First-principles data

Formula, Space group, Theory, Result
Sr2Fe3O3S2, Pbam, DFT (r2SCAN), "electrons per atom (filled shells, Fe 3d) 6.3; band centre from the valence band top (filled shells, Fe 3d) -3.19 eV; electrons per atom (filled shells, O 2p) 5.3; band centre from the valence band top (filled shells, O 2p) -4.73 eV; electrons per atom (filled shells, S 3p) 5.2; band centre from the valence band top (filled shells, S 3p) -3.74 eV"
palladium platinum telluride (PdPtTe3), R-3m, r²SCAN+rVV10, "electrons per atom (filled shells, Pd 4d) 9.2; band centre from the Fermi level (filled shells, Pd 4d) -3.28 eV; electrons per atom (filled shells, Pt 5d) 8.8; band centre from the Fermi level (filled shells, Pt 5d) -4.21 eV; electrons per atom (filled shells, Te 5s) 1.9; band centre from the Fermi level (filled shells, Te 5s) -11.82 eV"
AuSn2As, R-3m, DFT (r2SCAN), "electrons per atom (filled shells, Au 5d) 9.6; band centre from the Fermi level (filled shells, Au 5d) -4.82 eV; electrons per atom (filled shells, Sn 5s) 1.7; band centre from the Fermi level (filled shells, Sn 5s) -6.77 eV; electrons per atom (filled shells, Sn 5p) 2.3; band centre from the Fermi level (filled shells, Sn 5p) -3.64 eV"
Cs2LiPS4, Fddd, r²SCAN+rVV10, "electrons per atom (filled shells, Cs 5p) 6.0; band centre from the valence band top (filled shells, Cs 5p) -7.80 eV; electrons per atom (filled shells, P 3p) 2.8; electrons per atom (filled shells, S 3p) 4.9; band centre from the valence band top (filled shells, S 3p) -1.77 eV"
AuGeTe, P21/c, r²SCAN+rVV10, "electrons per atom (filled shells, Au 5d) 9.6; band centre from the Fermi level (filled shells, Au 5d) -4.92 eV; electrons per atom (filled shells, Ge 4s) 1.7; band centre from the Fermi level (filled shells, Ge 4s) -8.33 eV; electrons per atom (filled shells, Ge 4p) 2.5; band centre from the Fermi level (filled shells, Ge 4p) -3.91 eV"
magnesium scandium selenide (MgSc4Se5), I4/m, DFT (r2SCAN), "electrons per atom (filled shells, Sc 3d) 2.0; band centre from the Fermi level (filled shells, Sc 3d) -3.24 eV; electrons per atom (filled shells, Se 4p) 4.9; band centre from the Fermi level (filled shells, Se 4p) -5.28 eV"
radium plutonium oxide (Ra2Pu2O7), Imma, r²SCAN+U, "electrons per atom (filled shells, Pu 6d) 1.6; band centre from the valence band top (filled shells, Pu 6d) -3.35 eV; electrons per atom (filled shells, Pu 5f) 4.6; band centre from the valence band top (filled shells, Pu 5f) -1.93 eV; electrons per atom (filled shells, O 2p) 4.8; band centre from the valence band top (filled shells, O 2p) -2.48 eV"
rubidium yttrium bismuth sulfide (Rb3YBi2S6), C2/m, r²SCAN+rVV10, "electrons per atom (filled shells, S 3p) 4.9; band centre from the valence band top (filled shells, S 3p) -1.68 eV"